Calculations on In2TeSe (R-3m) with PBEsol yield a cell volume V (hexagonal axes) of 321.9 Å³ and a number of atoms in the cell of 12.